Simulation summary

| crystal | symmetry | case | method | remark | result | experiment |
|---|---|---|---|---|---|---|
| MgCoH3 | Pm-3m | transition: Néel | PBE+U linear response | - | Curie-Weiss temperature by linear response -1332 K; magnon bandwidth by linear response 396 meV; magnon speed by linear response 110.4 km/s | - |
| BiB2O3F3 | P1 | - | r2SCAN meta-GGA | - | density 5.36 g/cm³; energy above competing phases 47 meV/atom; cohesive energy 5.40 eV/atom | - |
| gallium phosphide | - | - | WC | - | mean electron effective mass 0.32 electron masses | electron mass = 0.25 m_e (n-type, cyclotron mass, B along [100], pulsed-field cyclotron resonance) |
| Ga4Ca | Fmmm | - | DFT (PBE) | - | volume 21.0 Å³ per atom | - |
| r-boron nitride | - | free-standing 2D crystal, 1-layer-thick film | rev-vdW-DF2 | - | cleavage energy 0.35 J/m² | - |
| CuNaTe | P21/m | - | r²SCAN+rVV10 | - | theoretical band gap 1.23 eV | - |
| Pd2LiH2 | I4/mmm | - | anisotropic Eliashberg theory in r²SCAN | - | superconducting temperature by anisotropic Eliashberg theory in r2SCAN 7.2 K | - |
| Mn5Na2Ge2O10 | C2 | - | r²SCAN+U | the magnetic order is undecided | largest atomic moment 4.03 μB; lead of parallel spins over the best other order -68 meV per magnetic atom | - |
| cubic barium fluoride | Fm-3m | - | GW (G0W0@PBE) | - | theoretical band gap 9.64 eV | band gap = 10.5 eV |
| antifluorite Rb2Se | Fm-3m | +1.5% biaxial strain in the (001) plane, other dimensions held | MS2 | - | energy relative to the unstrained cell 1.501 meV/atom; mean in-plane stress, positive in tension 0.515 GPa | - |
| Y4RhCd | F-43m | - | r2SCAN meta-GGA | - | formation energy -0.50 eV per atom | - |
| AgSrSF | P4/nmm | (100)-oriented surface, 8.1 Å slab | HSE06@PBE | - | theoretical smallest direct gap 1.922 eV | - |
| thorium nitride fluoride | R-3m | - | r2SCAN meta-GGA | - | electronic permittivity 4.94 | - |
| Zr4AsSBr4 | P-3m1 | - | r2SCAN meta-GGA | - | spin polarisation of the current, negative for the minority spin 0.0 %; lowest plasma frequency of any direction 0.14 eV; highest plasma frequency of any direction 4.89 eV; resistivity times mean free path 21.9 10⁻¹⁶ Ω m²; resistivity times mean free path, along the best axis 14.6 10⁻¹⁶ Ω m²; root-mean-square Fermi velocity 6.82 10⁵ m/s | - |
| MgGa2GeN4 | I-4 | - | vdW-DF-cx | - | volume 11.9 Å³ per atom | - |
| Fe6NiRh | I4/mmm | transition: Curie | PBE force theorem | - | Curie-Weiss temperature by the force theorem 1743 K; magnon bandwidth by the force theorem 612 meV; spin-wave stiffness by the force theorem 403 meV Å² | - |